When TiNi6Ge (P4/mmm) is calculated with r2SCAN, the cell volume is 89.60 Å³ and the number of atoms in the cell is 8. When CsF22Fe3Ti3 (P1) is calculated with r2SCAN+U, the cell volume is 500.2 Å³, the number of formula units Z is 1 and the volume per atom is 17.25 Å³.